Computed values

formula & symmetry & case & theory & remark & result \\
\hline
trigonal Sc2In4O9 & P-3c1 & indium-on-scandium antisite, in the growth that favours it most & r²SCAN with HSE06 band edges & - & formation energy with Fermi level at valence band top (charge 0) -0.07 eV \\
Ba2CaUO6 & C2/m & Li on Ca's site, in the growth that favours it most & r²SCAN with HSE06 band edges & - & formation energy with Fermi level at valence band top (charge -1) 2.39 eV \\
monoclinic Zn4O(AsO4)2 & P21/c & molybdenum replacing arsenic, site 4e at 0.34 0.5 0.73, in the growth that favours it most & r²SCAN with HSE06 band edges & further charges may be stable & formation energy with Fermi level at valence band top (charge +1) -2.11 eV; formation energy with Fermi level at valence band top (charge 0) 0.90 eV; formation energy with Fermi level at valence band top (charge -1) 4.75 eV \\